First-principles data

r2SCAN predicts that ScGa2InN4 (#25) (remark: doubtful) has a direction-averaged hole mass mh (harmonic mean) of 0.844 m_0. LDA gives SrO2 (#139) (remark: doubtful) a direction-averaged hole mass mh (harmonic mean) of 2.318 m_0. PBEsol gives Sr3Ga3Ge2TaO14 (#150) ((0001) in-plane biaxial strain of +1%) (remark: doubtful) a direction-averaged hole mass mh (harmonic mean) of 3.044 m_0. r2SCAN predicts that MnAlBSnO6 (#146) (lattice parameters set to HgAlBSnO6 values) (remark: doubtful: a control may not isolate what it is meant to, or may not be quite as described) has a direction-averaged hole mass mh (harmonic mean) of 3.837 m_0. r2SCAN gives Be2CuAlTe4 (#121) a direction-averaged hole mass mh (harmonic mean) of 0.332 m_0. r2SCAN predicts that GaAl7Sb8 (#156) has a direction-averaged hole mass mh (harmonic mean) of 0.211 m_0. PBEsol predicts that a two-dimensional crystal of Sn2SeTe (+2% equibiaxial in-plane strain) has a direction-averaged hole mass mh (harmonic mean) of 0.141 m_0, an elastic strain energy of 6.696 meV atom⁻¹ and a mean in-plane 2D stress (positive = tensile) of 1.056 N/m. PBEsol+SOC predicts that InAl5P2As4 (#156) ((0001) in-plane biaxial strain of -1.5%) has a direction-averaged hole mass mh (harmonic mean) of 0.240 m_0. r2SCAN+D3(BJ) predicts that C11H24Cl6Tl2Te2 (#2) has a direction-averaged hole mass mh (harmonic mean) of 3.974 m_0. r2SCAN gives Pb6Mg4Se4TeS5 (#6) a direction-averaged hole mass mh (harmonic mean) of 0.236 m_0. SCAN+rVV10 predicts that ZnIn2SnO6 (#148) has a direction-averaged hole mass mh (harmonic mean) of 1.521 m_0. r2SCAN predicts that C2P2O6Te2 (#15) (at a pressure of 6 GPa) has a direction-averaged hole mass mh (harmonic mean) of 0.429 m_0. r2SCAN+D3(BJ) gives C14H4S12 (#2) (remark: doubtful) a direction-averaged hole mass mh (harmonic mean) of 1.513 m_0. mTASK predicts that BaAgBiS3 (P21/m) (remark: doubtful) has a direction-averaged hole mass mh (harmonic mean) of 1.693 m_0. r2SCAN gives Mg3Zn3SSe2Te3 (#6) (remark: doubtful) a direction-averaged hole mass mh (harmonic mean) of 0.429 m_0. mBJ predicts that CsBiS2 (R3m) has a direction-averaged hole mass mh (harmonic mean) of 1.911 m_0.